crystal & space group & case & functional & remark & result \\
\hline
Bi2GaSbTe6 & Cm & - & r2SCAN & doubtful: it includes the strain energy of another functional's geometry & total energy with respect to the Pm configuration with 30% unlike-atom pairs -10.50 meV atom⁻¹ \\
magnesium zinc silicide (MgZnSi) & P63/mmc, no. 194 & - & PBEsol & - & bulk modulus B 63 GPa \\
cubic C(110) with a wurtzite-derived Zn2PN3(100) overlayer & - & - & r²SCAN+rVV10 with HSE06 band edges & - & hole barrier from the film into the substrate 0.318 eV; electron barrier from the substrate into the film -0.775 eV \\
bixbyite In2O3 & - & titanium atom occupying an indium lattice site paired with a zinc atom occupying an indium lattice site & PBE0 & - & (1+/0) CTL above the VBM 0.97 eV \\
La2O2(O2) & C2/m, no. 12 & - & r2SCAN & - & net magnetic moment μ 0.00 μ_B/atom \\
lanthanum gallium germanide (La3Ga3Ge) & Imm2, no. 44 & - & r2SCAN & - & elastic tensor component C11 125 GPa; elastic tensor component C12 31.0 GPa; elastic tensor component C13 25.1 GPa; elastic tensor component C22 96.7 GPa; elastic tensor component C23 37.1 GPa; elastic tensor component C33 128 GPa \\
SrMo4O12 & Im-3m & - & r²SCAN+U & - & ⟨V_Bader⟩(Sr) 14.5 Å³; ⟨V_Bader⟩(Mo) 8.8 Å³; ⟨V_Bader⟩(O) 14.1 Å³ \\
hexagonal MoC(10-10)/trirutile ZnSb2O6(100) interface & - & - & r²SCAN+rVV10 & this method failed a lab check: work of separation & ideal work of separation (W_sep) 2.14 J m-2 \\